DFT results

Calculations on alpha-NaOH (+1.5% (001) biaxial strain) with DFT (r2SCAN) yield a harmonic mean of the directional hole effective masses of 1.491 m0, a strain energy of 0.386 meV/atom and a mean in-plane stress σ∥ (positive = tensile) of 0.947 GPa.

With DFT (LDA), we obtain for tetragonal AlGaP2 (space group P-4m2, tetragonal) a harmonic mean of the directional hole effective masses of 0.284 m0.